DFT results

formula & symmetry & functional & result \\
\hline
K2TiF6 & P-3m1 & HSE06 hybrid DFT & unit cell volume (9 atoms) 136.2 Å³ \\
TaSnSe$_{2}$ & P-6m2 & DFT (PBEsol) & unit cell volume 91.53 Å³; number of formula units Z 1 \\
chalcopyrite silver gallium telluride & - & r2SCAN meta-GGA & conventional cell volume (Z = 4) 490.4 Å³ \\
SnPtTe$_{4}$ & P3m1 & PBE+rVV10L & unit cell volume (6 atoms) 171.5 Å³ \\